## BaHgOSe in P6$_{3}$mc
r²SCAN+rVV10 results
VB-edge O(p) orbital fraction: 16 %